DFT results

CaC2-type lutetium dicarbide / PBEsol / cell volume V: 73.86 Å³ / number of formula units Z: 2
B1 Ca1 Ga1 O4 in Ccc2, orthorhombic / r2SCAN / cell volume V (56 atoms): 751.5 Å³
Ge1 O7 Si1 Y2 in Cm, monoclinic / PBE / cell volume V: 305.6 Å³ / number of formula units Z: 2
alpha-RhBi2 / r2SCAN / cell volume V (12 atoms): 297.5 Å³ / volume per atom: 24.79 Å³
Pb1 Se2 Zn1 in P-6m2, hexagonal / LDA / cell volume V (Z = 2): 232.7 Å³ / volume per atom: 29.09 Å³
Ir1 La2 Zn7 in P-4m2, tetragonal / r2SCAN / cell volume V: 190.8 Å³ / number of atoms in the cell: 10
ThRhAl in P-62m / r2SCAN / cell volume V (Z = 3): 184.7 Å³
C10H15ClCuN2O2S in P-1 / r²SCAN+rVV10 / cell volume V: 604.2 Å³ / number of formula units Z: 2 / volume per atom: 9.440 Å³
zinc-blende BeS in F-43m / r2SCAN / cell volume V (Z = 4): 115.4 Å³
lonsdaleite (C) in P63/mmc / r2SCAN / cell volume V (4 atoms): 22.68 Å³ / volume per atom: 5.670 Å³
CdAlInO4 in Imma / PBEsol / cell volume V: 338.1 Å³ / number of atoms in the cell: 28
Br2 H1 Mn2 O2 in Pm, monoclinic / r²SCAN+rVV10 / cell volume V: 114.2 Å³ / number of formula units Z: 1 / volume per atom: 16.32 Å³
Ta3ZrC4 in Cmmm / PET-MAD-S 1.6 (machine-learned potential) / cell volume V (Z = 2): 185.0 Å³ / volume per atom: 11.56 Å³
Ba1 O9 Si3 Ti1 in P63, hexagonal / r2SCAN / cell volume V: 395.6 Å³ / number of atoms in the cell: 28 / volume per atom: 14.13 Å³
IrAuCu4 in Pmmm / PBEsol / cell volume V: 77.02 Å³ / number of formula units Z: 1
Sc2CoGa in P4/mmm / MS-B86bl / cell volume V (Z = 1): 70.40 Å³